Formula & Symmetry & System & Functional & Remark & Result \\
\hline
AuB2Rh5Sc2 & P4/mbm & - & DFT (r2SCAN) & - & free-carrier plasma frequency 3.84 eV; √⟨v_F²⟩ 4.22 ×10⁵ m/s; λ × ρ_0 14.8 ×10⁻¹⁶ Ω m²; lowest free-carrier plasma energy 2.25 eV; largest principal plasma frequency 5.84 eV; resistivity scaling figure of merit ρλ for the best axis 6.47 ×10⁻¹⁶ Ω m² \\
Ca2MnO4 & Pbam & (010) surface, 13.9 Å film & DFT (PBEsol) & - & E_vac − E_VBM 4.00 eV \\
Al2Ga4N4PSb & Cm & under biaxial strain of +3% in the (100) plane, other dimensions fixed & PET-OMat-S (machine-learned potential) & - & lowest zone-center optical phonon frequency (negative if imaginary) 55.21 1/cm \\
NbVW6 & P4/mmm & - & DFT (r2SCAN) & - & E_form -0.07 eV atom⁻¹ \\
Pm-3m YPd3(100) on P42/mnm MgSb2O6(100) & - & - & r²SCAN+rVV10 & this method failed a lab check: work of separation & interface separation energy 2.83 J/m2 \\
Ni5Pd2Pt2 & C2/m & (100) face, 5.2 Å slab & N12 & doubtful: it includes the strain energy of another functional's geometry & surface energy per unit area 2.12 J/m2 \\
Zr2N2S & P-3m1 & - & DFT (r2SCAN) & - & average Bader charge of Zr 2.34 e; average Bader charge of N -1.68 e; average Bader charge of S -1.31 e \\
Al3Np & Pm-3m & - & DFT (r2SCAN) & - & magnetization M 0.00 μB per atom \\
Br8Fe2LiRb & C2/m & - & r²SCAN+U+rVV10 & - & magnitude of the Li quadrupole coupling constant 0.031 MHz; highest NQR transition frequency for Li 0.017 MHz; main component V_zz of the EFG tensor at Fe -1.56 ×10²¹ V/m²; asymmetry parameter of the electric field gradient at Fe 0.20 \\
MgNiSi & Pnma & - & DFT (r2SCAN) & - & second-order elastic constant C11 198 GPa; second-order elastic constant C12 41.9 GPa; second-order elastic constant C13 81.6 GPa; second-order elastic constant C22 239 GPa; second-order elastic constant C23 87.7 GPa; second-order elastic constant C33 204 GPa \\
MgRhZr2 & P4mm & +1.5% [110] uniaxial strain, lateral dimensions fixed & PBEsol+DMFT & - & largest long-lived d-shell local moment in the paramagnetic state 0.000 Bohr magnetons; maximum equal-time d-shell moment 1.133 Bohr magnetons; quasiparticle mass renormalisation 1.018 \\
AgPd12Sn3 & P4/mmm & - & optPBE-vdW & - & electronic density of states near the Fermi level (within about 0.4 eV) 0.700 states/eV per atom \\